Calculated properties

When Y2NiSiO6 in Cmc2_1 is calculated with r2SCAN+U, the cell volume (40 atoms) is 542.0 Å³ and the volume per atom is 13.55 Å³.
When ordered Hf0.5Ti0.5O2 in Cmmm is calculated with r2SCAN, the cell volume (12 atoms) is 137.6 Å³.
We ran r2SCAN on BaZnO in Cmcm and found that its conventional cell volume (Z = 20) is 1154 Å³.
When Mo2S2TeSe in P3m1 is calculated with rev-vdW-DF2, the volume of the unit cell (12 atoms) is 241.2 Å³.